Q: What does PBEsol give for GaBAs2 (space group P-4m2)?
A: The lowest optical phonon frequency at Γ (imaginary shown as negative) is 64.83 cm^-1, the orientation-averaged linear thermal expansion coefficient αL(300 K) is 5.298 ×10⁻⁶ K⁻¹, the heat-capacity-weighted average of the mode Grüneisen parameters at 300 K is 0.787, the Cp at 300 K is 83.96 J/(mol K) and the entropy at 298.15 K is 99.48 J/(mol K).

Q: What does PBEsol give for SrNi2Ge2 (space group I4/mmm)?
A: The lowest optical phonon frequency at Γ (imaginary shown as negative) is 71.53 cm^-1, the orientation-averaged linear thermal expansion coefficient αL(300 K) is 18.43 ×10⁻⁶ K⁻¹, the heat-capacity-weighted average of the mode Grüneisen parameters at 300 K is 1.908, the Cp at 300 K is 124.15 J/(mol K) and the entropy at 298.15 K is 181.95 J/(mol K).

Q: What does self-consistent phonons (a learned potential corrected by r²SCAN+rVV10, on DFT's structure as the potential relaxed it when warm) give for K2Na2BaSb2 (space group R-3m) (temperature: 300)?
A: The SCPH vibrational entropy S_vib at 300 K (r2SCAN-corrected potential) is 319.2 J/(mol K) and the onset temperature of phonon stability (SCPH, ML potential corrected to r²SCAN) is 0.0 K.

Q: What does PBEsol, quasi-harmonic to first order, at constant pressure, with the electrons' part, if any give for sodium lanthanum disulfide (NaLaS2) (space group Fd-3m)?
A: The isobaric heat capacity Cp at 300 K (PBEsol) is 96.8 J/(mol K).